DFT results

crystal & symmetry & system & theory & result \\
\hline
tetragonal FeCu$_{2}$Ga$_{3}$ & P4/mmm & - & PBEsol+DMFT & Sommerfeld coefficient γ 3.858 mJ/(mol K²) \\
rhombohedral ordered GeTe$_{0.875}$S$_{0.125}$ & R3m & - & r2SCAN+rVV10, quasi-harmonic to first order, at constant pressure, with the electrons' part, if any & heat capacity at constant pressure at 300 K (r2SCAN) 49.0 J/(mol K) \\
cubic RuCo$_{2}$Al(110) & Fm$\bar{3}$m & film 8.2 angstroms in thickness & PBEsol+DMFT & Sommerfeld coefficient γ 84.92 mJ/(mol K²) \\
orthorhombic SrAg$_{2}$Au$_{3}$ & Cmcm & - & DFT-r2SCAN & E_above_hull 70 meV per atom; cohesion energy 3.33 eV per atom; DOS at the Fermi level 0.33 per eV per atom; γ$_{bare}$ 4.68 mJ/(mol K²); ρ$_{calc}$ 10.92 g/cm3; ΔE$_{f}$ with SOC -0.354 eV per atom \\
cubic Zr$_{3}$Ni$_{6}$Al$_{2}$ & Im$\bar{3}$m & - & r2SCAN, quasi-harmonic to first order, at constant pressure, with the electrons' part, if any & heat capacity at constant pressure at 300 K (r2SCAN) 261 J/(mol K) \\
hexagonal SrAgAs & P6$_{3}$/mmc & - & PET-OMAD-S (machine-learned potential) & S(298.15 K) 128.22 J/(mol K) \\
hexagonal LiAsF$_{6}$·3H$_{2}$O & P6$_{3}$mc & - & r2SCAN+rVV10 & isochoric heat capacity C$_{V}$ at T = 50 K 54 J/(mol K); isochoric heat capacity C$_{V}$ at T = 100 K 117 J/(mol K); isochoric heat capacity C$_{V}$ at T = 200 K 218 J/(mol K); isochoric heat capacity C$_{V}$ at T = 298 K 270 J/(mol K); isochoric heat capacity C$_{V}$ at T = 600 K 333 J/(mol K); isochoric heat capacity C$_{V}$ at T = 1000 K 362 J/(mol K) \\
orthorhombic ScTi$_{2}$N$_{2}$ & Immm & - & DFT-r2SCAN & isochoric heat capacity C$_{V}$ at T = 50 K 5.5 J/(mol K); isochoric heat capacity C$_{V}$ at T = 100 K 30.0 J/(mol K); isochoric heat capacity C$_{V}$ at T = 200 K 72.5 J/(mol K); isochoric heat capacity C$_{V}$ at T = 298 K 95.0 J/(mol K); isochoric heat capacity C$_{V}$ at T = 600 K 116.0 J/(mol K); isochoric heat capacity C$_{V}$ at T = 1000 K 121.5 J/(mol K) \\